Task: estimate the DFT-r2SCAN result for NdMg2Ni9 (space group R-3m).
Answer: DOS at the Fermi level 0.67 per eV per atom

Q: What does r²SCAN+rVV10 give for Ac2GeTe (space group R-3m)?
A: The DOS at the Fermi level is 0.050 per eV per atom.

Q: What does DFT-r2SCAN give for TiRhAu2 (space group P4/nmm)?
A: The DOS at the Fermi level is 0.62 per eV per atom.

Task: estimate the DFT-r2SCAN result for Y2Ni16Zn (space group R3m).
Answer: DOS at the Fermi level 1.08 per eV per atom

Task: estimate the DFT-r2SCAN result for Y2NiRh3Ge4 (space group P-4m2).
Answer: DOS at the Fermi level 0.45 per eV per atom

Q: What does DFT-r2SCAN give for Ag6SF5 (space group C2/m)?
A: The DOS at the Fermi level is 0.55 per eV per atom.

Task: estimate the DFT-r2SCAN result for ordered BaSn0.5Ge0.5 (space group Amm2).
Answer: DOS at the Fermi level 0.25 per eV per atom

Q: What does DFT-r2SCAN give for RhPt8Al2 (space group C2/m)?
A: The DOS at the Fermi level is 0.86 per eV per atom.

Q: What does r²SCAN+rVV10 give for Tl5PaS4 (space group C2/m)?
A: The DOS at the Fermi level is 0.23 per eV per atom.

Task: estimate the DFT-r2SCAN result for IrCuIn4 (space group I4/mcm).
Answer: DOS at the Fermi level 0.48 per eV per atom

Q: What does DFT-r2SCAN give for Mn2Pt5Cu (space group I4/mmm)?
A: The DOS at the Fermi level is 0.46 per eV per atom.

Task: estimate the DFT-r2SCAN result for Y3Mg2RuIr2Zn (space group Amm2).
Answer: DOS at the Fermi level 0.31 per eV per atom

Task: estimate the DFT-r2SCAN result for ordered Hf1.5Zr0.5Co (space group Fmm2).
Answer: DOS at the Fermi level 0.70 per eV per atom

Q: What does DFT-r2SCAN give for Ca5(PO4)3 (space group P63/m)?
A: The DOS at the Fermi level is 0.050 per eV per atom.

Q: What does DFT-r2SCAN give for Zr3NiSi2 (space group Pnma)?
A: The DOS at the Fermi level is 0.65 per eV per atom.

Task: estimate the DFT-r2SCAN result for Ca2RhCu3 (space group R-3m).
Answer: DOS at the Fermi level 0.32 per eV per atom